{"formula": "monoclinic Pd₂AsSe₃", "sg": "C2/m", "xc": "r2SCAN", "average Pd Bader charge [e]": 0.17, "average As Bader charge [e]": 0.23, "average Se Bader charge [e]": -0.19}
{"formula": "rhombohedral LaY₂Pt₉ intermetallic", "sg": "R3̄m", "xc": "r2SCAN", "average La Bader charge [e]": 1.71, "average Y Bader charge [e]": 1.83, "average Pt Bader charge [e]": -0.60}
{"formula": "orthorhombic MnNi₅Pt₆ intermetallic", "sg": "Cmmm", "xc": "r2SCAN", "average Mn Bader charge [e]": 1.03, "average Ni Bader charge [e]": 0.41, "average Pt Bader charge [e]": -0.51}
{"formula": "monoclinic Bi₂MgMnS₄Cl₂", "sg": "C2/m", "xc": "r2SCAN", "average Bi Bader charge [e]": 1.39, "average Mg Bader charge [e]": 1.73, "average Mn Bader charge [e]": 1.29, "average S Bader charge [e]": -1.02, "average Cl Bader charge [e]": -0.85}
{"formula": "monoclinic RbCuRhCl₆ (rubidium copper rhodium chloride)", "sg": "C2", "xc": "r2SCAN+U+rVV10", "average Rb Bader charge [e]": 0.89, "average Cu Bader charge [e]": 1.03, "average Rh Bader charge [e]": 1.04, "average Cl Bader charge [e]": -0.49}
{"formula": "rhombohedral HfNi₃ intermetallic", "sg": "R3̄m", "xc": "r2SCAN", "average Hf Bader charge [e]": 1.63, "average Ni Bader charge [e]": -0.54}
{"formula": "monoclinic HgPtBr₅ (mercury platinum bromide)", "sg": "C2/c", "xc": "r2SCAN+rVV10", "average Hg Bader charge [e]": 0.74, "average Pt Bader charge [e]": 0.54, "average Br Bader charge [e]": -0.26}
{"formula": "trigonal YMg₃Zn₈ intermetallic", "sg": "P3m1", "xc": "r2SCAN", "average Y Bader charge [e]": 1.48, "average Mg Bader charge [e]": 1.53, "average Zn Bader charge [e]": -0.76}
{"formula": "In2O3", "sg": "Pbcn", "xc": "r2SCAN", "average In Bader charge [e]": 1.95, "average O Bader charge [e]": -1.30}
{"formula": "hexagonal Hf₆CrIn₂ intermetallic", "sg": "P6̄2m", "xc": "r2SCAN", "average Hf Bader charge [e]": 0.79, "average Cr Bader charge [e]": -1.73, "average In Bader charge [e]": -1.49}
{"formula": "trigonal Pd₂AuSe₃ (palladium gold selenide)", "sg": "P3̄m1", "xc": "r2SCAN", "average Pd Bader charge [e]": 0.23, "average Au Bader charge [e]": 0.05, "average Se Bader charge [e]": -0.17}
{"formula": "tetragonal La₂Rh₃IrP₄ (lanthanum rhodium iridium phosphide)", "sg": "P4̄m2", "xc": "r2SCAN", "average La Bader charge [e]": 1.58, "average Rh Bader charge [e]": -0.37, "average Ir Bader charge [e]": -0.53, "average P Bader charge [e]": -0.38}
{"formula": "tetragonal SrCe(AsO₄)₂", "sg": "I4̄", "xc": "r2SCAN", "average Sr Bader charge [e]": 1.67, "average Ce Bader charge [e]": 2.53, "average As Bader charge [e]": 2.85, "average O Bader charge [e]": -1.24}
{"formula": "Ba4ZnIr3O12", "sg": "R-3m", "xc": "r2SCAN", "average Ba Bader charge [e]": 1.63, "average Zn Bader charge [e]": 1.45, "average Ir Bader charge [e]": 1.79, "average O Bader charge [e]": -1.11}
{"formula": "monoclinic BaPd₂SnS₄ (barium palladium tin sulfide)", "sg": "C2", "xc": "r2SCAN", "average Ba Bader charge [e]": 1.54, "average Pd Bader charge [e]": 0.12, "average Sn Bader charge [e]": 1.38, "average S Bader charge [e]": -0.79}
{"formula": "BaCeCuSe3", "sg": "Cmcm", "xc": "r2SCAN+rVV10", "average Ba Bader charge [e]": 1.46, "average Ce Bader charge [e]": 1.77, "average Cu Bader charge [e]": 0.29, "average Se Bader charge [e]": -1.17}